First-principles data

MgSc2O4 (I4/mmm) | DFT (r2SCAN) | volume of the unit cell: 151.0 Å³ | number of atoms in the cell: 14
rhombohedral AuRbH2 (R-3m) | DFT (r2SCAN) | cell volume V (hexagonal axes): 297.5 Å³ | number of atoms in the cell: 12 | volume per atom: 24.79 Å³
K2O2 (Cmce) | HSE06+D3 | unit cell volume (16 atoms): 288.5 Å³
tetragonal TiCaS3 (P4mm) | DFT-PBEsol | cell volume: 111.5 Å³ | number of atoms in the cell: 5
LaPt5 (P6/mmm) | DFT-PBEsol | unit-cell volume: 109.8 Å³ | number of formula units Z: 1
tetragonal CuAu2Ti (P4/mmm) | DFT (r2SCAN) | unit cell volume (Z = 1): 62.80 Å³
HfVNb2N4 (P2/m) | PET-OMAD-S (machine-learned potential) | unit cell volume (8 atoms): 82.16 Å³ | volume per atom: 10.27 Å³
hexagonal Co3ZrP2 (P6/mmm) | PET-OMat-S (machine-learned potential) | unit cell volume (6 atoms): 74.93 Å³
rhombohedral LuLaO2 (R-3m) | DFT (r2SCAN) | conventional cell volume (hexagonal axes, Z = 3): 180.6 Å³
cubic TiSrO3 | DFT-PBEsol | cell volume: 58.92 Å³ | number of atoms in the cell: 5 | volume per atom: 11.78 Å³
cubic SnSi3Ge4 (P-43m) | DFT-PBEsol | unit cell volume (8 atoms): 184.2 Å³
K2PbBiSb (Ima2) | vdW-DF2 | conventional cell volume (Z = 4): 924.5 Å³
tetragonal CaCsHF2 (P4/mmm) | DFT (r2SCAN) | volume of the unit cell: 93.30 Å³ | number of formula units Z: 1 | volume per atom: 18.66 Å³
Sc3Ru2Cd (P4/mmm) | hybrid DFT (HSE06) | unit cell volume: 110.2 Å³ | number of formula units Z: 1
YCu2Zn2 (P4/nmm) | DFT (r2SCAN) | unit-cell volume: 166.2 Å³ | number of formula units Z: 2 | volume per atom: 16.62 Å³
FeIr2Sn3 (Cmmm) | AM05 | conventional cell volume: 224.8 Å³ | number of formula units Z: 2